Computed values

ZnPdRhTi (I-4m2) by r2SCAN meta-GGA => Re εr at 633 nm wavelength 4.3, dielectric loss factor ε″ at 633 nm wavelength 25
SrTiO3 (strontium titanate) (Pnma), constrained to the CaTiO3 lattice by DFT (PBEsol) => calculated band-gap energy 2.1 eV [observed: unstrained SrTiO3 (perovskite): band gap = 3.2 eV (indirect, approximate)]